At the r2SCAN level, monoclinic Zn8Ga2Al (space group C2/m) shows a bulk resistivity times mean free path along the axis where the product is largest of 13.8 ×10⁻¹⁶ Ω m².
Experiment gives unstrained AlP (sphalerite, F-43m) a thermal conductivity of 92 W/(m K) (300 K). Experiment gives unstrained AlP (zincblende, F-43m) a thermal conductivity of 0.9 W/(cm K). At the r2SCAN level, wurtzite AlP (space group P63mc) (-1.6% biaxial strain in the (0001) plane) shows a minimum optical phonon frequency ω_min at the Γ point (imaginary modes negative) of 110.1 cm^-1, a κ_l,avg (300 K) of 102.8 W m⁻¹ K⁻¹, a phonon thermal conductivity κ_ph in the plane normal to c at 300 K of 104.8 W m⁻¹ K⁻¹, a lattice thermal conductivity κ_L along c at 300 K of 98.65 W m⁻¹ K⁻¹ and a κ_l,avg (300 K, no isotope scattering) of 102.8 W m⁻¹ K⁻¹.
According to r²SCAN+rVV10, orthorhombic BaMgSnSb2 (space group Cmc21) has a Mg quadrupolar coupling constant C_Q (absolute value) of 2.76 MHz, a highest ν_NQR(Mg) of 0.813 MHz, a main component V_zz of the EFG tensor at Sn of -8.43 ×10²¹ V/m² and a η_Q(Sn) of 0.15.
According to r2SCAN, orthorhombic Nb3V (space group Cmcm) has a main component V_zz of the EFG tensor at V of 1.09 ×10²¹ V/m², a η_Q(V) of 0.60, a V quadrupolar coupling constant C_Q (absolute value) of 1.37 MHz and a highest ν_NQR(V) of 0.282 MHz.
According to MS-PBEl, HfZr2Ga2 (space group P4/mbm) has a calculated band gap of 0.0 eV.
At the r²SCAN+rVV10 level, trigonal ordered W0.5Mo0.5TeSe (space group P3m1) (remark: without LO-TO splitting) shows a maximum zone-center phonon frequency (no LO-TO splitting) of 324 cm^-1.
According to r²SCAN+U, Bi3FeMo2O12 (space group C2/c) has a closest Mo–O contact distance of 1.76 angstrom, a closest Fe–O contact distance of 1.91 angstrom and a closest Bi–O contact distance of 2.20 angstrom.
At the r2SCAN level, TmAu4 (space group I4/m) shows a Tm 5d projected DOS at the Fermi level (states/eV per Tm atom) of 0.55 and an Au 5d projected DOS at the Fermi level (states/eV per Au atom) of 0.051.
According to r²SCAN+rVV10, the 237Np Mössbauer parameters of monoclinic Na3Ac2NpTe6 (space group C2/m) has a Np isomer shift relative to NpAl2 of 26 mm/s.
According to r2SCAN, monoclinic Ca2YHfAs4 (space group P2/m) has an electronic density of states N(E_F) with SO coupling of 0.32 per eV per atom.
At the r2SCAN level, monoclinic FrRu(SO4)2 (space group C2/m) shows a conduction-band density-of-states effective mass of 19 m_e, an effective conduction band density of states (300 K) of 2e+21 cm⁻³, an energy offset of the next same-spin conduction band of 1.18 eV, a hole mass of 7.3 m_e, a DOS effective mass m*_DOS (holes) of 7.4 m_e and a valence band effective density of states N_v at 300 K of 5e+20 cm⁻³.
According to r2SCAN, orthorhombic HoOsB2 (space group Pnma) (remark: 4f levels left out) has a calculated band gap of 0.0 eV.
As measured, Ba4Cu3Ge20 (Pm-3n) has a Debye temperature of 258 K (clathrate, single crystal, single-crystal X-ray diffraction). According to r2SCAN, cubic Ba4Cu3Ge20 (space group Pm-3n) (remark: metallic, and in good metals electrons carry most of the heat) has a B/G of 1.97, a longitudinal speed of sound of 4.27 km/s, a transverse sound velocity of 2.35 km/s, a Debye sound velocity v_D of 2.62 km/s, a Debye temperature (Θ_D) of 276 K and a minimum lattice thermal conductivity of 0.62 W m⁻¹ K⁻¹.
According to perturbation theory (r²SCAN), monoclinic BiSbTe4 (space group Cm) (temperature: 600, bands: hse06, carriers: electrons, doping: 19) has an ε_∞ (AMSET input) of 22.4.
According to HSE06, rhombohedral La3ScO6 (space group R-3) has a calculated minimum direct band gap of 5.64 eV.
According to r²SCAN+rVV10, monoclinic C4H7BrINS2 (space group Cc) has a formation energy from the elements of -0.1 eV/atom.
According to r²SCAN with HSE06 band edges, an antimony monovacancy in tetragonal ScGeSbO6 (space group P42nm) has a ZPL (h⁺ capture at q = -2) of 2.11 eV and a classical barrier for nonradiative hole capture in charge state -2 of 0.08 eV.
At the r2SCAN level, Sr2FePt4Ge3 (space group P-4m2) shows a formation energy from the elements of -0.8 eV/atom.
At the r2SCAN level, hexagonal NbAu2 (space group P6/mmm) shows a shear elastic modulus of 69.7 GPa, a Young's modulus of elasticity of 187 GPa, a Poisson's ratio σ of 0.34, a mass density of 15.7 g/cm3, a K of 197 GPa and an A^U of 1.1.
According to r2SCAN, gahnite (ZnAl2O4) has a B/G of 1.93, a longitudinal speed of sound of 8.82 km/s, a transverse sound velocity of 4.88 km/s, a Debye sound velocity v_D of 5.44 km/s, a Debye temperature (Θ_D) of 766 K and a minimum lattice thermal conductivity of 2.3 W m⁻¹ K⁻¹.
According to r²SCAN+rVV10 shifted to the HSE06 gap, CaSbCl6 (space group C2/m) has a calculated absorption threshold measured from the band-gap energy of 0.06 eV, a direct absorption onset at α = 10 μm⁻¹ of 0.96 eV, an absorption coefficient at 589 nm from direct transitions of 0.00 per μm and an ideal solar conversion efficiency of a 0.5 micron thick PV cell without phonon-assisted absorption of 11.6 %.
At the r²SCAN shifted to the HSE06 gap level, Lu5Os2O12 (space group C2/m) shows a calculated absorption threshold measured from the band-gap energy of 0.02 eV, a direct absorption onset at α = 10 μm⁻¹ of 1.93 eV, an absorption coefficient at 589 nm from direct transitions of 19 per μm and an ideal solar conversion efficiency of a 0.5 micron thick PV cell without phonon-assisted absorption of 26.1 %.
According to r2SCAN, monoclinic Pt3Sn4 (space group C2/m) has a Pt 5d electron count per atom (filled states) of 9.0, a mean energy of the filled platinum 5d states measured from the Fermi level of -3.75 eV, a Sn 5s electron count per atom (filled states) of 1.5, a mean energy of the filled tin 5s states measured from the Fermi level of -7.50 eV, a Sn 5p electron count per atom (filled states) of 2.5 and a mean energy of the filled tin 5p states measured from the Fermi level of -3.76 eV.
According to r²SCAN+rVV10, rhombohedral Cs2Rb2HgP2 (space group R-3m) has an ab-plane effective electron mass of 0.36 m_e and an electron m* (∥ c) of 0.25 m_e.
According to r2SCAN, a chemically disordered alloy of Mg0.233Ca0.767CN2 (space group R-3m) has a formation energy from the elements of -0.9 eV/atom.
According to r²SCAN with HSE06 band edges, lithium incorporated on the strontium sublattice in monoclinic Sr2In2O5 (space group C2/m) (in the growth that favours it most) (remark: further charges may be stable) has a formation energy E_f of the defect with charge +1 for a Fermi level at the top of the valence band of 1.78 eV, a formation energy E_f of the defect with charge 0 for a Fermi level at the top of the valence band of 1.37 eV and a formation energy E_f of the defect with charge -1 for a Fermi level at the top of the valence band of 2.41 eV.
At the HSE06+D3(BJ) level, monoclinic ZrSn3S8 (space group Cm) shows a calculated direct gap E_g,dir of 1.633 eV.
According to r2SCAN, monoclinic Y2Zr3Ga4 (space group P21/c) has an Y 4d projected DOS at the Fermi level (states/eV per Y atom) of 0.65, a Zr 4d projected DOS at the Fermi level (states/eV per Zr atom) of 0.82, a Ga 4s projected DOS at the Fermi level (states/eV per Ga atom) of 0.009 and a Ga 4p projected DOS at the Fermi level (states/eV per Ga atom) of 0.24.
According to r2SCAN, orthorhombic La2YAgS5 (space group Cmc21) has a formation energy from the elements of -2.1 eV/atom.
According to r²SCAN+rVV10, C2H6N2S (space group P-1) has a stiffness coefficient c45 of -2.4 GPa, a stiffness coefficient c46 of -1.3 GPa and a stiffness coefficient c56 of 3.8 GPa.
According to r2SCAN, tetragonal Sc2MgHf (space group P4/mmm) has an electronic density of states N(E_F) with SO coupling of 0.88 per eV per atom and a cohesive energy with SOC of 3.96 eV/atom.
According to HSE06 + spin-orbit coupling, monoclinic Ti2TeSe6 (space group C2/m) has an intrinsic thermopower at 300 K with a scattering rate proportional to the density of states of 437 μV/K, an intrinsic thermopower at 600 K with a scattering rate proportional to the density of states of 274 μV/K and an intrinsic thermopower at 900 K with a scattering rate proportional to the density of states of 205 μV/K.